Calculated properties

BeHgS2 [Pna21] by hybrid DFT (HSE06) → unit cell volume 306.4 Å³, number of formula units Z 4
Ba3W2O9 [R-3m] by PBEsol+D3(BJ) → volume of the unit cell (hexagonal axes) 568.8 Å³, number of formula units Z 3
chromium hexacarbonyl [Pnma] by rev-vdW-DF2 → cell volume (52 atoms) 784.2 Å³
Bi2SbS3 [P-3m1] by DFT (r2SCAN) → cell volume 145.7 Å³, number of atoms in the cell 6
lithium arsenide [Fm-3m] by SevenNet-l3i5 (machine-learned potential) → unit-cell volume (16 atoms) 229.9 Å³
Zn2Be8PoTe9 [Cm] by r²SCAN+rVV10 → cell volume V 949.6 Å³, number of atoms in the cell 40
Nb3WSe8 [Cm] by r²SCAN+D3(BJ) → unit cell volume 517.7 Å³, number of atoms in the cell 24
WRu [P-6m2] by DFT (PBE) → unit cell volume (2 atoms) 30.02 Å³, volume per atom 15.01 Å³
HfZr2Rh3 [Immm] by DFT (r2SCAN) → conventional cell volume (Z = 2) 214.1 Å³
AlSb2PTe5 [P3m1] by DFT-LDA → unit cell volume (Z = 1) 248.2 Å³, volume per atom 27.58 Å³
BaTeCl6 [C2] by PET-MAD-S 1.6 (machine-learned potential) → unit cell volume 483.0 Å³, number of atoms in the cell 16, volume per atom 30.19 Å³
AgAl5 [P4/mmm] by hybrid DFT (HSE06) → unit cell volume (6 atoms) 98.93 Å³
Sc2N [R-3m] by mBEEF → unit cell volume (hexagonal axes) 144.4 Å³, number of atoms in the cell 9
Nb2MoGe2 [P4/mbm] by HSEsol → volume of the unit cell 157.0 Å³, number of formula units Z 2, volume per atom 15.70 Å³
Ag2ZnCl4 [P21/m] by DFT (r2SCAN) → cell volume V 310.2 Å³, number of formula units Z 2
potassium tetrafluoroborate [I-42m] by DFT (r2SCAN) → cell volume V (12 atoms) 183.8 Å³